Computed values

## LuOBr, 2D sheet, two layers, turned 180°, Br over O
SevenNet-l3i5+D3(BJ) (machine-learned potential) results
interlayer binding energy of the bilayer: 0.267 J m-2